Within SevenNet-l3i5 (machine-learned potential), Cs₂SrMgBi₂ (P4̄m2, #115) is found to have a lowest Γ-point phonon frequency excluding acoustic modes (imaginary reported as negative) of 23.64 1/cm. Al2In2GaN5 (R-3m) was studied in MACE-MPA-0 (machine-learned potential), where its lowest Γ-point phonon frequency excluding acoustic modes (imaginary reported as negative) equals 69.50 1/cm. BaRhSnGe₂ (I4mm, #107) was studied in HSE06, where its lowest Γ-point phonon frequency excluding acoustic modes (imaginary reported as negative) equals 84.26 1/cm. Ta5NbC2N4 (Amm2) was studied in PBEsol, where its lowest Γ-point phonon frequency excluding acoustic modes (imaginary reported as negative) equals 137.0 1/cm, its electron-phonon coupling strength λ equals 0.343 and its electron MFP at 300 K equals 8.533 nm.